r2SCAN, with a core hole gives rhombohedral Ag₃CsS₈ in R-3m, no. 166 (element: S) a mean S 2p3/2 BE (with core hole) of 162.61 eV and a site-to-site spread in S 2p3/2 binding energy (max − min) of 2.84 eV.